{"compound": "spinel-type potassium tetracyanozincate", "method": "PBE", "lattice constant a [Å]": 12.688, "measured": "a = 12.57 Å (H1_1 (spinel type), diffraction)"}